TiBr₂I₂ in #65 by vdW-DF3-opt1 -> theoretical smallest direct gap 0.274 eV
InGaP₂(001)–MoNi₃ interface by r²SCAN with HSE06 band edges (remark: this method failed its lab check) -> electron barrier 1.01 eV, hole barrier 0.72 eV
MgVO₂ in #166 by r²SCAN+U -> energy of formation -2.59 eV/atom
C-type Y₂O₃, Si–F complex (Si_Y–F_O) by r2SCAN -> transition level above valence band (+3/+2) -0.19 eV, transition level above valence band (+2/0) 3.56 eV, transition level above valence band (0/-1) 4.24 eV, transition level above valence band (-1/-2) 4.55 eV
InGaSb₂ in #31, (010) face, film 18.0 angstroms in thickness by r2SCAN -> surface energy 0.47 J/m2
Li₈Cd₄InSn₂SbTe₁₆ in #6, NSP calculation by r²SCAN+rVV10 -> theoretical least direct gap 0.95 eV
Sc2Ag2Al in Cmmm by r2SCAN -> states at the Fermi level per eV per atom of its element (Sc 3d) 1.12, states at the Fermi level per eV per atom of its element (Ag 4d) 0.051, states at the Fermi level per eV per atom of its element (Al 3p) 0.33
Cu2HgO in I41/amd by r2SCAN -> theoretical least direct gap with spin-orbit coupling 0.97 eV
HgGaSCl in #156 by r²SCAN+rVV10 -> nearest neighbours (Ga–Cl) 2.12 Å, nearest neighbours (Ga–S) 2.31 Å, nearest neighbours (Hg–Cl) 3.57 Å
Sr₂Ni₂As₂N in #12, uniaxial [001] strain of +2% by PBEsol+DMFT -> theoretical band gap 0.00 eV
In₃AsSe₆ in #2, Tm atom occupying an In lattice site (Tm_In), Wyckoff 2i, x = 0.35, y = 0.64, z = 0.64, growth conditions giving the defect its lowest formation energy by r²SCAN+rVV10 with HSE06 band edges -> formation energy with Fermi level at valence band top (charge +2) 0.98 eV, formation energy with Fermi level at valence band top (charge 0) 0.31 eV, formation energy with Fermi level at valence band top (charge -1) 2.12 eV, formation energy with Fermi level at valence band top (charge -2) 3.73 eV
Y₃Mg₂Sn in #164 by r2SCAN -> volume 26.7 Å³/atom
Sr₃As₂ in #62 by r²SCAN with spin–orbit coupling (remark: The undoped crystal's own electrons and holes change the coefficient by 10 μV/K or more up to 10¹⁸ per cm³ at 900 K, and the second set's often at heavier doping and lower temperature too. Those values hang on the gap, and on giving electrons and holes the same relaxation time. r2SCAN usually makes a gap too narrow) -> undoped Seebeck coefficient with scattering by density of states (600 K) -896 μV/K, undoped Seebeck coefficient with scattering by density of states (900 K) -550 μV/K
CaUSi₂O₇ in #5 by r²SCAN+U -> net moment 0.18 μB/atom
ZrNbB₄ in #71 by r2SCAN -> energy of formation -0.91 eV/atom
GaMoO₃ in #15, at T = 300 K by r²SCAN+U -> frequency below which heat is carried in 100 nm grains (50%) 80 cm-1, frequency below which heat is carried in 100 nm grains (90%) 217 cm-1